compound  space group  method  occupation n_1s per H atom  centre of gravity of the occupied H 1s states with respect to the top of the valence band [eV]  occupation n_5p per I atom  centre of gravity of the occupied I 5p states with respect to the top of the valence band [eV]
C9H25IN3NaO  C2/m  r²SCAN+rVV10  0.7  -5.37  5.6  -0.53